When ZrCrCuS4 (Cm) (at 300 K) is calculated with DFT-r2SCAN, the intragranular κ_lat along the a axis (grain size 100 nm) is 1.1 W/m·K, the lattice thermal conductivity along the b axis within a single 100 nm grain is 3.2 W/m·K and the lattice contribution to the thermal conductivity along c within one grain of size 100 nm is 1.8 W/m·K.
We ran DFT-r2SCAN on In3Ag3Y2Ca (Amm2) and found that its imaginary part of the interband dielectric function at 3 eV is 14 and its imaginary part of the interband dielectric function at 5 eV is 4.1.
When Hf2ScN3 (P-3m1) is calculated with DFT-r2SCAN, the volume is 11.5 A^3/atom.
We ran r²SCAN+rVV10 on PtBiTe (P213) and found that its density of states at the Fermi level with spin-orbit coupling is 0.49 per eV per atom.
When electrons in CaYCuTe2Se (Cmcm) is calculated with HSE06+SOC, the Seebeck coefficient S at T = 300 K and doping concentration 1e+18 cm⁻³ is -423 uV/K, the Seebeck coefficient S at T = 300 K and doping concentration 1e+19 cm⁻³ is -230 uV/K and the Seebeck coefficient S at T = 300 K and doping concentration 1e+20 cm⁻³ is -77 uV/K.
When Ta2AlO6(100) surface (P42/mnm) (O termination above 2 O, from the bulk band edges) is calculated with DFT-r2SCAN, the VBM depth below vacuum is 4.72 eV.
When GaSc2YN4 (Cmmm) is calculated with DFT-r2SCAN, the lowest zone-center optical phonon frequency (negative if imaginary) is 43.98 cm-1.
When ZnCu2SiO4 (C2/m) is calculated with r²SCAN-L (remark: doubtful: it includes the strain energy of another functional's geometry), the heat of formation is -1.54 eV atom⁻¹.